Simulation summary

At the r²SCAN+rVV10 level, C6H4FeN3O4S (space group P-1) shows a shear modulus of 5.0 GPa, an E of 13.2 GPa, a Poisson ratio (ν) of 0.32, a D_calc of 2.01 g cm⁻³, a hydrostatic bulk modulus of 11.7 GPa and a universal elastic anisotropy index of 3.3.